Computed values

Compound & Space group & System & Functional & Remark & Result & measured \\
\hline
tetragonal K$_2$CuHgF$_6$ & #87 & - & r2SCAN & - & effective mass of electrons 2.40 m_0 & - \\
rhombohedral zirconium nitride bromide & #166 & - & r2SCAN+rVV10 shifted to the HSE06 gap & - & calculated absorption threshold measured from the band-gap energy 1.21 eV; direct absorption onset at α = 10 μm⁻¹ 3.87 eV; direct-transition absorption coefficient α(589 nm) 0.00 per μm; limiting efficiency of a 0.5-micrometre-thick solar cell based on the direct absorption spectrum 1.0 % & - \\
triclinic C$_{16}$H$_{13}$BrFN$_3$O$_2$S & #2 & - & r2SCAN+rVV10 & - & effective mass of electrons 4.90 m_0 & - \\
SiO2 & I-42d & - & r2SCAN & - & elastic constant C$_{11}$ 89.5 GPa; elastic constant C$_{12}$ -42.2 GPa; elastic constant C$_{13}$ 16.3 GPa; elastic constant C$_{33}$ 91.7 GPa; elastic constant C$_{44}$ 23.5 GPa; elastic constant C$_{66}$ 32.3 GPa & - \\
monoclinic bismuth selenide iodide & #11 & - & r2SCAN+rVV10 & - & formation energy relative to the convex hull 8 meV/atom; E$_{coh}$ 2.72 eV per atom; ρ$_{calc}$ 6.40 g/cm^3; formation energy per atom including spin-orbit coupling -0.389 eV per atom & BiSeI (Pnma): density = 7.16 g/cm³ (298 K, X-ray), formation enthalpy = -27.2 kcal/mol (vapour pressure measurement) \\
tetragonal barium diselenide & #141 & - & r2SCAN+rVV10 & - & average QTAIM charge of Ba 1.46 e; average QTAIM charge of Se -0.73 e & - \\
monoclinic Rb$_8$WMo$_8$Sb$_6$TeO$_{48}$ & #5 & - & HSE06 & - & calculated SOC-corrected band gap 1.70 eV & - \\
LiIn2BiI6 & R3 & - & HSE06 & - & softest optical mode frequency at q = 0 (negative if unstable) 18.69 cm-1 & - \\
monoclinic KCuP$_2$O$_6$ & #15 & - & r2SCAN & - & Cu quadrupolar coupling constant C$_Q$ (absolute value) 48.1 MHz; highest pure quadrupole resonance frequency of copper 24.2 MHz; phosphorus electric field gradient (V$_{zz}$) -8.13 ×10²¹ V/m²; electric field gradient asymmetry η at the phosphorus nucleus 0.52 & - \\
cubic InGa$_6$AlN$_8$ & #216 & $\mathrm{v_{Ga}}^{×}$ center, 32 atoms/cell & r2SCAN & - & net magnetic moment of the simulation cell (spin only) 3.001 μ_B; largest single-site spin moment (m$_{max}$) 0.502 μ_B & - \\
Hf3TiRh4As4 & P-43m & - & r2SCAN & - & formation energy per atom -1.1 eV per atom & - \\
monoclinic Ti$_2$WAl$_2$Ga & #12 & - & rMS-RPBEl & - & mean atomic volume 16 A^3/atom & - \\
tetragonal LaPd$_2$SnSb & #129 & - & r2SCAN & metallic, and in good metals electrons carry most of the heat & bulk modulus divided by modulus of rigidity 3.24; longitudinal sound velocity v$_L$ 4.06 km/s; transverse wave speed c$_T$ 1.90 km/s; Debye velocity 2.14 km/s; characteristic Debye temperature Θ 225 K; minimum lattice thermal conductivity 0.55 W/m-K & - \\
tetragonal Ti$_8$Si$_5$C & #82 & - & r2SCAN & without LO-TO splitting & top zone-centre optical mode 542 cm-1 & - \\
rhombohedral Fe$_6$TeO$_{12}$ & #148 & - & r2SCAN & - & site magnetic moment (max.) 3.64 μ_B; saturation magnetic polarisation J$_s$ 0.00 T; min(E$_{non}$-FM) − E$_{FM}$ -274.2 meV per magnetic atom & - \\
tetragonal V$_2$Pt$_3$ & #139 & - & PET-OMat-S (machine-learned potential) & - & mean atomic volume 15 A^3/atom & - \\
monoclinic Sc$_3$Mg$_3$In$_2$ & #6 & - & r2SCAN & - & reflectance at 450 nm 52 %; reflectance at 550 nm 56 %; reflectance at 633 nm 58 %; reflectance at 650 nm 58 % & - \\
monoclinic Nd$_4$NI$_3$Cl$_2$ & #12 & - & r2SCAN+rVV10 & - & density of states at the Fermi level with spin-orbit coupling 0.08 per eV per atom & - \\
ScFeGa5 & P4/mmm & - & PET-OMat-S (machine-learned potential) & - & softest optical mode frequency at q = 0 (negative if unstable) 90.90 cm-1 & - \\
cubic Na$_6$BaI$_8$ & #225 & - & r2SCAN+rVV10 & - & n-type DOS effective mass 0.29 m_0; electron effective density of states (Nc) at 300 K 4e+18 cm⁻³; energy offset of the second conduction band from the first 0.33 eV; effective mass of a hole (m*$_h$) 2.1 m_0; density-of-states mass m$_d$* for holes 5.2 m_0; hole effective density of states (Nv) at 300 K 3e+20 cm⁻³ & - \\
orthorhombic FeNi$_2$Ir & #59 & - & r2SCAN & - & DOS at the Fermi level 0.38 per eV per atom & - \\
orthorhombic Mg$_2$Pt$_3$Cu$_2$ & #65 & - & r2SCAN & - & mean atomic volume 14 A^3/atom & - \\
monoclinic C$_{12}$H$_{10}$N$_2$S$_2$ & #4 & - & r2SCAN+rVV10 shifted to the HSE06 gap & - & refractive index at 589 nm for light polarized at 10° to a 1.88; refractive index at 589 nm for light polarized along b 1.89; n (λ = 589 nm, E at 18° to c) 2.04 & - \\
Ca12Al14O33 & I-4 & holes & HSE06 with spin–orbit coupling & The holes are so heavy that they may hop rather than move in bands, which the calculation assumes & thermoelectric power at 300 K and a carrier density of 1e+18 cm⁻³ 725 μV/K; thermoelectric power at 300 K and a carrier density of 1e+19 cm⁻³ 526 μV/K; thermoelectric power at 300 K and a carrier density of 1e+20 cm⁻³ 327 μV/K & - \\